Formula; Symmetry; Theory; Result
V3Al2C; P4132; r²SCAN; "cell volume 292.6 Å³; number of formula units Z 4"
W3TaSi2C6; P3m1; MS-B86bl; cell volume V (12 atoms) 146.5 Å³